Crystal, Space group, Case, Method, Result
Cl6 Sn1 Zr1, "R-3, rhombohedral", "Sb_Sn, substitution level 1/4", HSE06 hybrid DFT, calculated largest E_g near the Fermi energy 2.461 eV; calculated gap between the highest occupied and lowest unoccupied levels 0.000 eV; net spin magnetisation per cell 1 Bohr magnetons; maximum local spin moment 0.267 Bohr magnetons
As2 Ga4 P1 Sb1, "P-4m2, tetragonal", -, HSE06 hybrid DFT, calculated largest E_g near the Fermi energy 1.161 eV; calculated gap between the highest occupied and lowest unoccupied levels 1.161 eV